First-principles data

compound	symmetry	functional	remark	top zone-centre optical mode [cm⁻¹]
cubic Ca3Al	Pm-3m	r2SCAN	without LO-TO splitting	220
Ho2O2(SO4)	C2/c	r2SCAN	without LO-TO splitting	1181